At the r2SCAN meta-GGA level, a phosphorus-on-selenium substitution in Al2BaSe2Te2 in Cccm, No. 66 (1 in 8) shows a lattice parameter along the a axis of 6.519 Å, a length of lattice vector b of 11.81 Å, a unit-cell parameter c of 11.95 Å, an average distance from the dopant site to its 2 nearest neighbors of 2.353 Å and a ΔV_atom/V_atom of -0.381 %. At the r2SCAN meta-GGA level, Zr4AgIn3 in I4/mmm shows a volume-normalised absorption cross-section of a small spherical particle in water over 400–700 nm of 16 μm²/μm³ and a volume-normalised absorption cross-section of a small spherical particle in water over 700–1350 nm of 6.9 μm²/μm³. At the r2SCAN meta-GGA level, Ta3ZrMg4N8 in R-3m, No. 166 shows a nearest-neighbour bond length d(Ta–N) of 2.16 Å, a nearest-neighbour bond length d(Mg–N) of 2.19 Å and a nearest-neighbour bond length d(Zr–N) of 2.21 Å. At the HSE06 hybrid DFT level, a fluorine-on-oxygen substitution in H4CrO2Cl2 in C2/m, No. 12 (1 in 6) (remark: not the ground state; doubtful: the cell's symmetry or starting geometry may have kept it from a lower structure) shows a computed max. energy gap near E_F of 1.500 eV, a computed electronic gap between occupied and empty levels of 0.034 eV and a maximum atom-resolved spin moment of 3.728 Bohr magnetons. At the r2SCAN meta-GGA level, a ZnPtCe(001) slab in Pnma, No. 62 (terminated by Ce over Pt) shows a γ_surf of 1.29 J/m^2. According to r2SCAN meta-GGA, Cu4Zr3Ge4 in Immm, No. 71 has a ΔE_f of -0.52 eV per atom. According to r²SCAN+rVV10, CH2O2·HF in Pnma, No. 62 has an average Bader volume of C of 5.8 Å³, an average Bader volume of H of 2.4 Å³, an average Bader volume of O of 15.4 Å³ and an average Bader volume of F of 18.0 Å³. According to r²SCAN+rVV10 with HSE06 band edges, the CaTe(100) (Fm-3m)/YPtSb(110) (F-43m) interface has a band offset VBM(film) − VBM(substrate) of -1.12 eV and a band offset CBM(film) − CBM(substrate) of 0.259 eV. When La4InSbS9 (P41212) is measured, the optical gap is 2.07 eV. At the r²SCAN0 level, La4InSbS9 in P41212 (on the r2SCAN structure) shows a computed direct gap E_g^dir of 4.15 eV. At the r²SCAN with HSE06 band edges level, Zn vacancy in Zn2OS in I-42d (in the growth that favours it most) (remark: further charges may be stable) shows an E_f(q = +4, E_F = E_VBM) of 0.27 eV, an E_f(q = +3, E_F = E_VBM) of 1.00 eV, an E_f(q = +2, E_F = E_VBM) of 1.10 eV, an E_f(q = +1, E_F = E_VBM) of 2.60 eV, an E_f(q = 0, E_F = E_VBM) of 2.56 eV and an E_f(q = -2, E_F = E_VBM) of 5.44 eV. According to PET-OMat-S (machine-learned potential), Al2CuRhFe2Ti2 in P-4m2, No. 115 has a B_0 of 167 GPa. According to r2SCAN meta-GGA, Rh3CaB2 in P6/mmm, No. 191 has a shear elastic modulus of 112 GPa, a Young's modulus of 284 GPa, a Poisson coefficient of 0.27, a crystallographic density D_x of 7.88 g/cm3, a bulk modulus (K) of 206 GPa and an A_U of 0.13. At the HSE06 + SOC level, positive charge carriers (holes) in YSbS3 in P2_1/m, No. 11 shows a S at carrier concentration 1e+18 cm⁻³ and T = 300 K of 456 μV/K, a S at carrier concentration 1e+19 cm⁻³ and T = 300 K of 262 μV/K, a S at carrier concentration 1e+20 cm⁻³ and T = 300 K of 105 μV/K and a S at carrier concentration 1e+21 cm⁻³ and T = 300 K of 36 μV/K. According to r²SCAN+U, In2NiCaO5 in Pmc2_1, No. 26 (remark: the magnetic order is undecided) has a largest atomic magnetic moment of 1.71 Bohr magnetons, a magnetisation μ_0M of 0.00 T and a ferromagnetic stabilization energy relative to the lowest competing magnetic order of -38 meV per magnetic atom. According to r²SCAN+rVV10, AuSrSb in P-6m2, No. 187 has a free-carrier plasma frequency of 2.23 eV, an rms electron group velocity at E_F of 4.85 ×10⁵ m/s, a resistivity–mean free path product (ρλ) of 58.4 ×10⁻¹⁶ Ω m², a min. plasma freq. of 1.65 eV, a ħω_p (max) of 2.47 eV and a ρλ along the most favorable axis of 55.6 ×10⁻¹⁶ Ω m². At the r²SCAN+U level, FeGeMoO6 in P4_2nm, No. 102 shows an rms vibrational amplitude of iron along a single axis at T = 298 K of 0.063 Å, an rms vibrational amplitude of germanium along a single axis at T = 298 K of 0.055 Å, an rms vibrational amplitude of molybdenum along a single axis at T = 298 K of 0.052 Å and an rms vibrational amplitude of oxygen along a single axis at T = 298 K of 0.068 Å.